Q: What does HSE06+SOC give for holes in the valence band of rhombohedral silver bismuth diselenide (R-3m, no. 166)?
A: The highest power factor over relaxation time (300 K) is 47 ×10¹⁰ W/(m K² s), the highest power factor over relaxation time (600 K) is 120 ×10¹⁰ W/(m K² s) and the highest power factor over relaxation time (900 K) is 190 ×10¹⁰ W/(m K² s).

Task: estimate the r²SCAN+rVV10 result for 119Sn Mössbauer spectroscopy of potassium zinc tin arsenide (K2Zn3SnAs4) (Cm, no. 8).
Answer: isomer shift against CaSnO3 or SnO2 (Sn) 1.77 mm/s, quadrupole splitting (Sn) 0.37 mm/s, field gradient Vzz (Sn) -4.33 ×10²¹ V/m² and field gradient's asymmetry (Sn) 0.36

Task: estimate the r²SCAN with HSE06's shift result for melt-quenched amorphous Sn0.53Si0.27Ga0.2O1.9 (remark: a learned potential made the glass).
Answer: calculated Tauc gap 3.074 eV and refractive index at 633 nm 1.866

Q: What does r²SCAN+U+rVV10 give for niobium vanadium chloride (NbVCl6) (P-31m, no. 162)?
A: The calculated least direct gap is 0.41 eV.

Task: estimate the r²SCAN+SOC result for a Cd dopant on an Al site (Cd_Al) in intermetallic Pt3Al (Pm-3m, no. 221) (1 in every 8 substituted) (remark: doubtful: it includes the strain energy of another functional's geometry).
Answer: substitution energy 2.1 eV

Task: estimate the hybrid DFT (HSE06) result for cesium rubidium phosphide (CsRb2P) (Fm-3m, no. 225).
Answer: density 3.682 g/cm³, mean distance to the nearest neighbour 3.660 Å, lattice constant a 8.453 Å and mean distance from the P site to its 8 nearest neighbours 3.660 Å

Q: What does DFT (r2SCAN) give for the (20-21) face of yttrium copper aluminum silicide (Y3CuAl3Si2) (P-62m, no. 189)?
A: The surface energy is 1.3 J/m2.

Q: What does DFT (r2SCAN) give for MnNiPdAl (F-43m)?
A: The absorption of a small sphere in water (400 to 700 nm) is 24 μm²/μm³ and the absorption of a small sphere in water (700 to 1350 nm) is 8.0 μm²/μm³.

Task: estimate the BEEF-vdW result for CrInAl2 (I4/mmm).
Answer: magnetic moment 0.0 μB/atom

Q: What does r²SCAN+rVV10 with HSE06 band edges give for a Cr dopant on a Zn site (Cr_Zn) in zinc beryllium telluride (Zn3BeTe4) (P-43m, no. 215) (at the allowed chemical potentials that minimize its formation energy)?
A: The formation energy with Fermi level at valence band top (charge +2) is 1.18 eV, the formation energy with Fermi level at valence band top (charge +1) is 0.77 eV, the formation energy with Fermi level at valence band top (charge 0) is 0.96 eV and the formation energy with Fermi level at valence band top (charge -1) is 2.31 eV.

Q: What does DFT (r2SCAN) give for cobalt nickel silicide (Co7NiSi16) (Fm-3m, no. 225)?
A: The magnetic moment is 0.0 μB/atom.

Task: estimate the DFT (r2SCAN) result for lanthanum rhodium boride (LaRh12B6) (R-3m, no. 166).
Answer: states at the Fermi level 0.74 per eV per atom